{"compound": "RbBaTaO4", "space_group": "P21/m", "method": "hybrid DFT (HSE06)", "total magnetic moment per atom [Bohr magnetons per atom]": 0.0}
{"compound": "trigonal FeI₂", "space_group": "P3̄m1, No. 164", "system": "ultrathin sheet, number of layers: 1", "method": "rVV10", "DOS within ~0.2 eV of E_F [states/eV per atom]": 1.139, "DOS spin polarization near E_F [%]": -97.62, "maximum spin magnetic moment on a single atom [μB]": 3.383}